## Y2Cu3InGa4 in C222, gallium-site tin (Sn_Ga) (site 1 of 3), 1 of 12 replaced
PET-OMat-S (machine-learned potential) results
substitution energy: 0.29 eV